First-principles data

crystal, space group, method, result
monoclinic Ge3 Se1 Sn1 Te3, "Cm, monoclinic", SevenNet-0 (machine-learned potential), volume of the unit cell 458.3 Å³; number of atoms in the cell 16
tetragonal Ir-Au-Sn compound IrAuSn₄, "P4/mmm, tetragonal", GAM, volume of the unit cell 148.7 Å³; number of atoms in the cell 6
monoclinic Rb₃PuF₆ (rubidium plutonium fluoride), "C2, monoclinic", r2SCAN+U, volume of the unit cell 439.4 Å³; number of formula units Z 2; volume per atom 21.97 Å³
KTaO3, Amm2, WC, volume of the unit cell 127.2 Å³; number of atoms in the cell 10; volume per atom 12.72 Å³
trigonal Cs₃ScV₂O₈ (cesium scandium vanadium oxide), "P3̄m1, trigonal", r2SCAN meta-GGA, volume of the unit cell 252.6 Å³; number of formula units Z 1
orthorhombic Zr₃TiO₈ (zirconium titanium oxide), "Cmmm, orthorhombic", HSE06 hybrid DFT, volume of the unit cell (24 atoms) 291.2 Å³; volume per atom 12.13 Å³
Y4PI5, C2/m, r2SCAN+rVV10, volume of the unit cell 643.6 Å³; number of formula units Z 2; volume per atom 32.18 Å³
tetragonal CeRh₂Si₂ (cerium rhodium silicide), "I4/mmm, tetragonal", r2SCAN meta-GGA, volume of the unit cell (Z = 2) 168.9 Å³
AlTiReO6, Cmmm, r2SCAN+U, volume of the unit cell 361.1 Å³; number of formula units Z 4; volume per atom 10.03 Å³
orthorhombic potassium metagallate (KGaO₂), "P2₁2₁2₁, orthorhombic", r2SCAN meta-GGA, volume of the unit cell (16 atoms) 240.0 Å³; volume per atom 15.00 Å³
Pd3Cu, P4/mmm, DFT (PBEsol), volume of the unit cell 55.14 Å³; number of atoms in the cell 4
trigonal S7 Se1 Sn4, "P3m1, trigonal", rev-vdW-DF2, volume of the unit cell 281.2 Å³; number of formula units Z 1
rhombohedral Pd-Au-Sn compound Pd₃AuSn₆, "R3̄m, rhombohedral", r2SCAN meta-GGA, volume of the unit cell (hexagonal axes) 666.3 Å³; number of atoms in the cell 30
palladium (Pd), -, PW91, volume of the unit cell (4 atoms) 61.10 Å³
orthorhombic As1 Ga2 In1 P2, "Imm2, orthorhombic", DFT (PBE), volume of the unit cell (Z = 2) 282.0 Å³
tetragonal Ag1 H2 N1, "P4̄2₁m, tetragonal", DFT-LDA, volume of the unit cell 67.27 Å³; number of atoms in the cell 8
monoclinic Be1 Hg3 S1 Te3, "Pm, monoclinic", r2SCAN meta-GGA, volume of the unit cell (8 atoms) 237.4 Å³; volume per atom 29.68 Å³
tetragonal Ga1 Hf2 Po2 Sb1, "P4̄m2, tetragonal", r2SCAN+rVV10, volume of the unit cell (6 atoms) 142.9 Å³; volume per atom 23.82 Å³
YScPdAg, Amm2, r2SCAN+SOC, volume of the unit cell (Z = 2) 172.0 Å³
bcc sodium, -, DFT (PBE), volume of the unit cell (2 atoms) 74.04 Å³
monoclinic K₅TcO₆ (potassium technetium oxide), "C2/m, monoclinic", r2SCAN meta-GGA, volume of the unit cell (24 atoms) 393.8 Å³
orthorhombic Ge1 La2 S5, "Pbam, orthorhombic", r2SCAN+rVV10, volume of the unit cell (16 atoms) 344.8 Å³; volume per atom 21.55 Å³
Bi2SbGaTe6, Cm, rev-vdW-DF2, volume of the unit cell 651.0 Å³; number of atoms in the cell 20
YBiO2I2, P4mm, HSE06+D3, volume of the unit cell 146.4 Å³; number of formula units Z 1; volume per atom 24.41 Å³
cubic dirubidium oxide (Rb₂O), "Fd3̄m, cubic", r2SCAN+rVV10, volume of the unit cell (Z = 16) 1535 Å³; volume per atom 31.98 Å³
monoclinic Na₂CrCl₄ (sodium chromium chloride), "C2/c, monoclinic", r2SCAN+U, volume of the unit cell 711.2 Å³; number of atoms in the cell 28; volume per atom 25.40 Å³
rhombohedral Tb-Pd-Au compound TbPd₃Au₄, "R3̄m, rhombohedral", r2SCAN meta-GGA, volume of the unit cell (hexagonal axes) 416.6 Å³; number of formula units Z 3
Ir3Si, I4/mcm, WC, volume of the unit cell (Z = 4) 219.2 Å³
orthorhombic MgZnAl₄O₈ (magnesium zinc aluminum oxide), "Pmma, orthorhombic", r2SCAN meta-GGA, volume of the unit cell (28 atoms) 264.0 Å³; volume per atom 9.430 Å³
triclinic C₁₇H₁₀ClF₄N₃, "P1̄, triclinic", r2SCAN+rVV10, volume of the unit cell (Z = 2) 721.7 Å³
tetragonal Ge1 Hf2 Si1 Ta2, "P4mm, tetragonal", DFT (PBEsol), volume of the unit cell 103.8 Å³; number of formula units Z 1
Pt6GeSi2, P31m, DFT (PBEsol), volume of the unit cell 132.9 Å³; number of atoms in the cell 9